glassy 66SnO2–34ZnO (mol%)
functional: r2SCAN+rVV10
remark: a learned potential made the glass
isochoric specific heat capacity from harmonic phonons at 500 K: 0.469 kJ/(kg K)
isochoric specific heat capacity from harmonic phonons at 600 K: 0.483 kJ/(kg K)

a-Al2O3–crystalline RuW interface
functional: r2SCAN with HSE06 band edges
remark: a learned potential made the glass; doubtful
hole injection barrier: 3.993 eV